With r²SCAN, we obtain for CaAl2O4 (P21) a dominant Raman mode frequency of 514 cm-1, an integrated intensity of the strongest Raman line as a percentage of the total of 39, a Raman efficiency of the strongest peak of 28 ×10⁻⁹ per cm per sr, a spectrally integrated Raman efficiency (all bands) of 73 ×10⁻⁹ per cm per sr and a mean ε∞ of 2.77.

Calculations on MgHfAuZn (F-43m) with PBEsol yield a bulk modulus B0 of 117 GPa.

With HSE06, we obtain for B₄Zr₃ (Immm) (on the lattice of Ti3B4) a density of states N(E) averaged over approximately EF ± 0.2 eV of 0.319 states/eV per atom.

With r²SCAN, we obtain for Y2ScIn3 (P4/mmm) (remark: metallic, and in good metals electrons carry most of the heat) a B/G of 2.50, a longitudinal sound velocity vL of 3.96 km s⁻¹, a shear wave velocity of 2.02 km s⁻¹, an average speed of sound of 2.27 km s⁻¹, a Debye temp. of 230 K and a minimum lattice thermal conductivity of 0.52 W m-1 K-1.